formula; symmetry; case; functional; result; experimental value
orthorhombic As2InK2Na; Ibam; free carriers (electrons); HSE06+SOC; "maximum power factor divided by relaxation time at 300 K 1.5 ×10¹⁰ W/(m K² s); maximum power factor divided by relaxation time at 600 K 8.7 ×10¹⁰ W/(m K² s); maximum power factor divided by relaxation time at 900 K 25 ×10¹⁰ W/(m K² s)"; -
orthorhombic Ba2InLaSe5; Cmc21; -; r2SCAN+rVV10 shifted to the HSE06 gap; "calculated absorption onset relative to the band gap 0.14 eV; direct optical absorption onset E_onset at 10 μm⁻¹ 3.45 eV; α_direct at λ = 589 nm 1.5 per μm; ideal solar conversion efficiency of a 0.5 micron thick PV cell without phonon-assisted absorption 20.4 %"; -
(001)-oriented orthorhombic Ni2Tb2Zn surface; Immm; Tb-terminated, with Ni2Zn beneath; DFT (r2SCAN); γ_surf 1.3 J m⁻²; -
hcp cobalt metal; -; -; DFT-PBEsol; "single-crystal elastic constant C33 471 GPa; single-crystal elastic constant C44 112 GPa; single-crystal elastic constant C66 112 GPa"; C33 = 358.1 GPa (hcp, single crystal, 298 K), C44 = 76 GPa (hcp, single crystal), C66 = 70.6 GPa (hexagonal, single crystal, 298 K)